Simulation summary

DFT (r2SCAN) gives WAl₂ [Cmcm, #63] an unscreened intraband plasma energy of 2.30 eV, a minimum unscreened plasma energy over polarizations of 1.86 eV, a lowest plasmon frequency of 19.77 eV, a solar absorptivity of the opaque material of 53 %, a VLT (10 nm film) of 24 % and a hyperbolic window width of 0.00 eV.
DFT (r2SCAN) predicts that MgAu₆Zn₁₂ [R3̄, #148] has an unscreened intraband plasma energy of 5.59 eV, a minimum unscreened plasma energy over polarizations of 5.29 eV, a lowest plasmon frequency of 10.10 eV, a −ε_1/ε_2 at 633 nm of 0.54, a solar absorptivity of the opaque material of 27 % and a VLT (10 nm film) of 14 %.
DFT (r2SCAN) predicts that La₂Mg₃Ag₂ [C2/m, #12] has an unscreened intraband plasma energy of 3.68 eV, a minimum unscreened plasma energy over polarizations of 3.01 eV, a lowest plasmon frequency of 10.67 eV, a −ε_1/ε_2 at 633 nm of 0.67, a solar absorptivity of the opaque material of 33 % and a VLT (10 nm film) of 32 %.
DFT (r2SCAN) predicts that rock-salt HoP has an unscreened intraband plasma energy of 2.04 eV, a lowest plasmon frequency of 11.59 eV, a solar absorptivity of the opaque material of 63 %, a VLT (10 nm film) of 42 % and an average imaginary part of the interband relative permittivity (800–2500 nm) of 7.2.
DFT (r2SCAN) predicts that SrPd₆Ga₄ [P6̄m2, #187] has an unscreened intraband plasma energy of 3.95 eV, a lowest plasmon frequency of 11.76 eV, a −ε_1/ε_2 at 633 nm of 0.33, a solar absorptivity of the opaque material of 39 %, a VLT (10 nm film) of 28 % and a hyperbolic window width of 0.00 eV.
DFT (r2SCAN) gives FrIrO₃ [P6₃/mmc, #194] an unscreened intraband plasma energy of 2.64 eV, a minimum unscreened plasma energy over polarizations of 0.41 eV, a lowest plasmon frequency of 1.99 eV, an interband absorption onset energy of 4.05 eV, an optical transparency window width ΔE above the plasmon of 2.06 eV and a solar absorptivity of the opaque material of 70 %.
DFT (r2SCAN) gives Mg₂Au₃Zn [P4/mmm, #123] an unscreened intraband plasma energy of 8.16 eV, a minimum unscreened plasma energy over polarizations of 7.20 eV, a −ε_1/ε_2 at 633 nm of 1.4, a solar absorptivity of the opaque material of 16 %, a VLT (10 nm film) of 20 % and a hyperbolic window width of 0.00 eV.
DFT (r2SCAN) gives CaNiPt [Imma, #74] an unscreened intraband plasma energy of 3.98 eV, a minimum unscreened plasma energy over polarizations of 3.68 eV, a lowest plasmon frequency of 10.33 eV, a −ε_1/ε_2 at 633 nm of 0.39, a solar absorptivity of the opaque material of 38 % and a VLT (10 nm film) of 31 %.
r2SCAN+rVV10 predicts that SnSbAs [Imm2, #44] has an unscreened intraband plasma energy of 6.70 eV, a minimum unscreened plasma energy over polarizations of 2.24 eV, a lowest plasmon frequency of 15.77 eV, a −ε_1/ε_2 at 633 nm of 0.51, a solar absorptivity of the opaque material of 28 % and a VLT (10 nm film) of 16 %.
r2SCAN+rVV10 gives La₃CSb [Pm3̄m, #221] an unscreened intraband plasma energy of 4.24 eV, a lowest plasmon frequency of 11.08 eV, a solar absorptivity of the opaque material of 53 %, a VLT (10 nm film) of 55 % and an average imaginary part of the interband relative permittivity (800–2500 nm) of 20.
DFT (r2SCAN) predicts that Ta₅Nb₄Al [C2/m, #12] has an unscreened intraband plasma energy of 3.27 eV, a minimum unscreened plasma energy over polarizations of 2.88 eV, a lowest plasmon frequency of 21.23 eV, a −ε_1/ε_2 at 633 nm of 0.53, a solar absorptivity of the opaque material of 33 % and a VLT (10 nm film) of 24 %.
DFT (r2SCAN) predicts that ScVFe [Imma, #74] has an unscreened intraband plasma energy of 2.87 eV, a minimum unscreened plasma energy over polarizations of 2.64 eV, a lowest plasmon frequency of 15.45 eV, a −ε_1/ε_2 at 633 nm of 0.21, a solar absorptivity of the opaque material of 40 % and a VLT (10 nm film) of 22 %.
DFT (r2SCAN) predicts that Y6Pt13Al4 [Im-3m] has an unscreened intraband plasma energy of 2.83 eV, a lowest plasmon frequency of 12.59 eV, a −ε_1/ε_2 at 633 nm of 0.22, a solar absorptivity of the opaque material of 44 %, a VLT (10 nm film) of 31 % and an average imaginary part of the interband relative permittivity (800–2500 nm) of 39.
DFT (r2SCAN) gives Cu8Zn2Si [C2/m] an unscreened intraband plasma energy of 7.39 eV, a minimum unscreened plasma energy over polarizations of 6.94 eV, a lowest plasmon frequency of 13.91 eV, a −ε_1/ε_2 at 633 nm of 2.4, a solar absorptivity of the opaque material of 21 % and a VLT (10 nm film) of 45 %.
DFT (r2SCAN) predicts that Ag₂AuZn₃ [Fmmm, #69] has an unscreened intraband plasma energy of 7.06 eV, a minimum unscreened plasma energy over polarizations of 6.63 eV, a −ε_1/ε_2 at 633 nm of 1.4, a solar absorptivity of the opaque material of 21 %, a VLT (10 nm film) of 28 % and a hyperbolic window width of 0.00 eV.
DFT (r2SCAN) gives Sc₄MgPdGa₂ [R3̄m, #166] an unscreened intraband plasma energy of 2.60 eV, a minimum unscreened plasma energy over polarizations of 2.50 eV, a lowest plasmon frequency of 13.24 eV, a −ε_1/ε_2 at 633 nm of 0.04, a solar absorptivity of the opaque material of 46 % and a VLT (10 nm film) of 27 %.